With r2SCAN+U+rVV10, we obtain for AsBiTe$_3$ [C2/m] a net moment of 0.00 μB/formula unit. Calculations on Co$_8$Cu [I4/mmm] with r²SCAN yield a net moment of 14.34 μB/formula unit. With HSE06, we obtain for Co$_7$Mo$_8$O$_{48}$PdSr$_{16}$ [P$\bar{1}$] (remark: the magnetic order is undecided) a net moment of 3.00 μB/formula unit. With r2SCAN+rVV10, we obtain for Cl$_5$Hg$_2$Nb [I4mm] a net moment of 0.00 μB/formula unit. With r²SCAN, we obtain for AlGeNi [F$\bar{4}$3m] a net moment of 0.00 μB/formula unit. With r²SCAN, we obtain for A15 BiNb$_3$ a net moment of 0.00 μB/formula unit. Calculations on O$_8$Ti$_3$W [C2/m] with TPSS (remark: doubtful: the result may owe much to the strain of another method's geometry; other calculations of this phase find no net moment) yield a net moment of 1.47 μB/formula unit. With LDA, we obtain for B8 FeO [P63/mmc] a net moment of 0.00 μB/formula unit. With r²SCAN, we obtain for Co$_4$Ni$_4$Pd$_5$ [I4/m] (remark: another spin order may be lower) a net moment of 12.54 μB/formula unit. With LDA, we obtain for Hf$_2$Se$_4$Te$_2$V [Cm] (remark: another spin order may be lower) a net moment of 1.34 μB/formula unit. With RPBE+U, we obtain for GdLuO3 [Pnma] (remark: other calculations of this phase find no net moment) a net moment of 7.0 μB/formula unit. With r²SCAN, we obtain for CdIr2Se4 [P-3m1] a net moment of 0.00 μB/formula unit. Calculations on AlBaFGe [P4/nmm] with r²SCAN yield a net moment of 0.00 μB/formula unit. With OFR2, we obtain for A15 Cr$_3$Si a net moment of 0.00 μB/formula unit. Calculations on Th5Sb3 [P4/mmm] with r²SCAN yield a net moment of 0.00 μB/formula unit. With LDA, we obtain for CrF$_6$RbZn [P312] (remark: another spin order may be lower) a net moment of 3.00 μB/formula unit. With r2SCAN+rVV10, we obtain for Ga4AsPS3 [Pca21] a net moment of 0.00 μB/formula unit. With HSE06, we obtain for C$_2$InNaO$_6$ [R$\bar{3}$] a net moment of 0.00 μB/formula unit. Calculations on zincite (OZn) with r²SCAN yield a net moment of 0.00 μB/formula unit. With r²SCAN, we obtain for Bi2InO6 [P42/mnm] a net moment of 0.00 μB/formula unit. Calculations on MnO$_6$V$_5$ [Pmm2] with r2SCAN+U yield a net moment of 0.00 μB/formula unit. With r2SCAN+rVV10, we obtain for KNbS2 [P63/mmc] a net moment of 0.00 μB/formula unit. With LDA, we obtain for RhSnTh [P$\bar{6}$2m] a net moment of 0.00 μB/formula unit. With r²SCAN, we obtain for BeGa$_2$O$_4$ [Fd$\bar{3}$m] a net moment of 0.00 μB/formula unit. With vdW-DF-C09, we obtain for Ba$_2$InO$_6$Re [Fm$\bar{3}$m] a net moment of 2.0 μB/formula unit. With r2SCAN+rVV10, we obtain for As$_4$Li$_2$Na$_4$NiW [I222] a net moment of 0.00 μB/formula unit. With r²SCAN, we obtain for Ruddlesden–Popper O$_7$Ru$_2$Sr$_3$ [I4/mmm] (remark: the magnetic order is undecided) a net moment of 4.10 μB/formula unit. Calculations on Na2InNiF8 [P2/m] with rev-vdW-DF2 (remark: another spin order may be lower) yield a net moment of 1.00 μB/formula unit. Calculations on Se$_8$VZr$_3$ [R$\bar{3}$m] with HSE06+D3(BJ) (remark: doubtful: the run may have ended in a false, metastable or unconverged electronic or spin state; another spin order may be lower) yield a net moment of 1.51 μB/formula unit. Calculations on AuLaZn [Pnma] with PBE yield a net moment of 0.00 μB/formula unit. Calculations on Be$_6$H$_{12}$Hg [R$\bar{3}$] with r²SCAN yield a net moment of 0.00 μB/formula unit. Calculations on Zn(NH3)CN2 [Cc] with r2SCAN+rVV10 yield a net moment of 0.00 μB/formula unit.